Computed values

PBEsol gives cubic Au2Sb [Fm-3m, #225] a unit cell volume of 269.7 Å³, a number of formula units Z of 4 and a volume per atom of 22.47 Å³.
r²SCAN gives tetragonal Ta4Fe4Si7 [I4/mmm, #139] a cell volume of 784.2 Å³ and a number of formula units Z of 4.
PBEsol gives hexagonal TiPt7 [P-6m2, #187] a unit cell volume of 120.0 Å³ and a number of formula units Z of 1.
r2SCAN+rVV10 predicts that monoclinic BiCrSe2 [P2_1/m, #11] has a volume of the unit cell of 194.1 Å³ and a number of formula units Z of 2.
PBEsol predicts that cubic Ba2ScSnO6 [Fm-3m, #225] has a conventional cell volume (40 atoms) of 566.7 Å³.
MACE-MPA-0 (machine-learned potential) predicts that tetragonal La5YAu4Li2 [I4mm, #107] has a volume of the conventional unit cell (24 atoms) of 650.9 Å³ and a volume per atom of 27.12 Å³.
PET-OMAD-S (machine-learned potential) gives rhombohedral CaCdC2O6 [R-3, #148] a cell volume V (hexagonal axes) of 353.5 Å³ and a number of atoms in the cell of 30.
r²SCAN predicts that tetragonal TiVO4 [I-4m2, #119] has a unit cell volume of 133.1 Å³ and a number of formula units Z of 2.
PBE gives tetragonal NdSn2Pb [P4/mmm, #123] a cell volume (Z = 1) of 112.6 Å³ and a volume per atom of 28.14 Å³.
PET-OMAD-S (machine-learned potential) gives BeZnGe2As4 [I-42m] a unit cell volume (Z = 2) of 335.0 Å³ and a volume per atom of 20.94 Å³.
LAK gives orthorhombic Zn5S3SeTe [Imm2, #44] a conventional cell volume of 455.4 Å³ and a number of formula units Z of 2.
PET-MAD-S 1.6 (machine-learned potential) gives trigonal sodium fluorotitanate [P-31m, #162] a conventional cell volume (9 atoms) of 114.1 Å³ and a volume per atom of 12.68 Å³.